Simulation summary

- Li2CdSnGe (Imma), (013) surface: DFT-r2SCAN work function Φ 3.61 eV